Simulation summary

Formula, Space group, Case, Method, Remark, Result
HoHg₂ intermetallic, P6/mmm, -, r2SCAN, -, elastic constant (C11) 152 GPa; elastic constant (C12) 72.4 GPa; elastic constant (C13) 44.5 GPa; elastic constant (C33) 93.1 GPa; elastic constant (C44) 27.7 GPa
CdGa₄P₄Se, R3m, "[11̄00], [112̄0] shear strain component = +5.4%", PBEsol, -, lowest optical phonon at the zone centre (negative if imaginary) 34.76 cm⁻¹
gold tin fluoride (Au₂SnF₈), P1̄, conduction electrons, HSE06+SOC, -, Seebeck coefficient at 600 K (doping 1e+18 per cm³) -804 μV/K; Seebeck coefficient at 600 K (doping 1e+19 per cm³) -606 μV/K; Seebeck coefficient at 600 K (doping 1e+20 per cm³) -407 μV/K; Seebeck coefficient at 600 K (doping 1e+21 per cm³) -204 μV/K
Sc3Au2Al, P4/mmm, -, r2SCAN, -, mean Bader charge (Sc) 1.55 e; mean Bader charge (Au) -1.75 e; mean Bader charge (Al) -1.15 e
ScMg₁₄In intermetallic, P4/mmm, -, r2SCAN, -, unscreened plasma energy of free electrons 5.37 eV; least unscreened plasma energy over polarisations 5.18 eV; lowest plasmon 11.09 eV; plasmonic quality −ε1/ε2 at 633 nm 2.1; sunlight absorbed by an opaque piece 14 %; daylight through a 10 nm film 23 %
La2NI2F, Ibam, -, r²SCAN+rVV10, -, mean Bader basin volume (La) 21.1 Å³; mean Bader basin volume (N) 14.7 Å³; mean Bader basin volume (I) 45.3 Å³; mean Bader basin volume (F) 13.2 Å³
iron aluminum silicide (Fe₃Al₂Si₃), P1̄, -, r2SCAN, -, elongation of the equilibrium shape 1.16; flatness of the equilibrium shape 1.006; share of the equilibrium shape on its main form of face 14 %; mean surface energy of the equilibrium shape 2.21 J/m²; formation energy of a 5 nm particle -0.082 eV per atom; sphericity of the equilibrium shape 0.94
Zr₂RhZn intermetallic, Fm3̄m, -, PBEsol, -, lowest optical phonon at the zone centre (negative if imaginary) 75.77 cm⁻¹
barium platinum sulfide (Ba₆PtS₅), C2/m, conduction electrons, r²SCAN+SOC, -, highest power factor over relaxation time (300 K) 13 ×10¹⁰ W/(m K² s); highest power factor over relaxation time (600 K) 12 ×10¹⁰ W/(m K² s); highest power factor over relaxation time (900 K) 12 ×10¹⁰ W/(m K² s)
CsFe2S3, Cmcm, -, r²SCAN+rVV10 and HSE06, -, strongest infrared line 329 cm-1; strongest infrared line's intensity 495 km/mol; total infrared intensity 906 km/mol; highest polar longitudinal frequency 415 cm-1
MgGe₂O₅, P1̄, "Dy on the Mg site (Dy(Mg)), under the most favorable growth conditions for the defect", r²SCAN with HSE06 band edges, further charges may be stable, formation energy with Fermi level in mid gap -0.16 eV
Pna21 ZnSiN2(010) on R-3c TeO3(01-12), -, -, r²SCAN+rVV10 with HSE06 band edges, -, valence offset (film less substrate) 1.05 eV; conduction offset (film less substrate) 2.78 eV
MnSn₂ intermetallic, I4/mcm, "Sn 3d XPS peak, reference: white tin, in space group 141", r2SCAN, -, binding energy from the Fermi level 484.90 eV; binding energy shift 0.00 eV; initial state part of the shift -0.12 eV; screening part of the shift 0.12 eV
barium tin oxide (Ba₃SnO), Pm3̄m, using the Sr₃SnO cell parameters, LDA, -, density of states within about 0.2 eV of the Fermi level 0.268 states/eV per atom
CoNi₂Cu₂Al₅ intermetallic, P4mm, -, r2SCAN, -, volume 12 Å³/atom
Rb₆AuI₂Br₃, C2/m, -, HSE06, -, theoretical band gap 4.0 eV
Zr₃Co₂NiAl₃ intermetallic, P6̄2m, -, r2SCAN, -, mean spins with what they induce (Co) 0.57 μB
LaNi2Al, R-3m, -, r2SCAN, -, field gradient Vzz (La) -10.6 ×10²¹ V/m²; field gradient's asymmetry (La) 0.00; quadrupole coupling size (La) 52.9 MHz; highest NQR line (La) 11.3 MHz; field gradient Vzz (Ni) 5.82 ×10²¹ V/m²; field gradient's asymmetry (Ni) 0.00
chalcopyrite CdSiSb₂, -, "Cd vacancy defect (Vac(Cd)), under the most favorable growth conditions for the defect", r²SCAN+rVV10 with HSE06 band edges, -, formation energy with Fermi level at valence band top (charge 0) 1.56 eV; formation energy with Fermi level at valence band top (charge -1) 1.58 eV; formation energy with Fermi level at valence band top (charge -2) 1.63 eV
zirconium palladium antimonide (Zr₃Pd₃Sb₄), I4̄3d, -, r2SCAN, -, bulk over shear modulus 2.52; longitudinal sound speed 4.68 km/s; transverse sound speed 2.38 km/s; mean sound speed 2.67 km/s; Debye temperature 289 K; minimum lattice thermal conductivity 0.69 W/(m K)
VFe2Ru, F-43m, -, r2SCAN, -, permittivity at 633 nm (ε1) 6.5; permittivity at 633 nm (ε2) 27
In₂Te₅(I), Cc, -, r²SCAN+D3(BJ), doubtful, hole mass (harmonic mean over directions) 0.387 m_e
zirconium tantalum tungsten carbide (Zr₂TaWC₄), P2/m, "Nb on the Ta site (Nb(Ta)), substitution level 1/4", HSE06, -, density of states within about 0.4 eV of the Fermi level 0.247 states/eV per atom
Sc₀.₂₃₃Hf₀.₇₆₇N, Fm3̄m, random solid solution, r2SCAN, -, volume 12 Å³/atom
Y2ZrO5, Cmc21, on the lattice of Bi2ZrO5, WC, -, theoretical band gap 3.4 eV
NbV2Pd3, P4/mmm, -, HSE06, -, theoretical band gap 0.0 eV
SrPtAgGa₂ intermetallic, P4/nmm, -, r2SCAN, -, shear modulus 21.7 GPa; Young's modulus 59.8 GPa; Poisson ratio 0.38; density 8.48 g/cm³; hydrostatic bulk modulus 82.7 GPa; universal anisotropy index 1.1
bismuth tin sulfide (Bi₄SnS₇), P3̄m1, -, r²SCAN+SOC, "The undoped crystal's own electrons and holes change the coefficient by 10 μV/K or more up to 10¹⁸ per cm³ at 300 K, up to 10²⁰ at 600 K and up to 10²⁰ at 900 K, and the second set's often at heavier doping and lower temperature too. Those values, of which some even have their sign reversed, hang on the gap, and on giving electrons and holes the same relaxation time. r2SCAN usually makes a gap too narrow. HSE06 gives these bands a gap of 0.50 eV", undoped Seebeck coefficient with scattering by density of states (300 K) -431 μV/K; undoped Seebeck coefficient with scattering by density of states (600 K) -212 μV/K; undoped Seebeck coefficient with scattering by density of states (900 K) -137 μV/K
francium chromium nitride (FrCrN₂), Fd3̄m, -, r2SCAN, -, nearest neighbours (Cr–N) 1.79 Å; nearest neighbours (Fr–N) 3.43 Å
Sc₆AuGa₃ intermetallic, P2₁/m, -, r2SCAN, -, "electrons per atom (filled shells, Ga 4p) 2.6; band centre from the Fermi level (filled shells, Ga 4p) -2.14 eV"
barium ruthenium oxide (Ba₂Ru₇O₁₈), P1̄, "(011) face, outermost layer O (out of 3 O), subsurface O, Ru, 2 O (out of 3 O) and Ru, from the bulk band edges", r2SCAN, -, surface electron affinity 5.1 eV
CaPtO3, Cmcm, "(130) surface, ending in CaO over 2 O, from the bulk band edges", HSE06, -, surface electron affinity 2.1 eV